* CaGaBi2 in P4/mmm, #123: r²SCAN+rVV10 DOS at EF with SOC 0.34 per eV per atom
* MnCo2Ga4 in P4/mmm, #123: DFT-LDA net spin moment 0.19 μB/atom
* CaBiO(PO4) in P-1, #2: r²SCAN shifted to the HSE06 gap photon energy hν at the 1 per micron onset of direct absorption 4.95 eV, computed absorption onset relative to the band gap 0.16 eV, photon energy hν at the 10 per micron onset of direct absorption 5.38 eV, direct contribution to the absorption coefficient at 589 nm 0.00 per μm, theoretical maximum power conversion efficiency of a 0.5 μm thick solar cell from direct absorption 0.0 %
* La3YSc4O12 in Pm, #6: DFT (r2SCAN) crystal density 5.57 g/cm3, energy relative to competing phases 13 meV/atom, atomization energy per atom 7.13 eV per atom